Simulation summary

HISS gives NaFeTiS4 in Cm, #8 (P = 2.5 GPa) a volume per atom of 18.6 Å^3/atom.

r2SCAN meta-GGA predicts that Pu4PS3 in I4/mmm has a volume per atom of 22.8 Å^3/atom.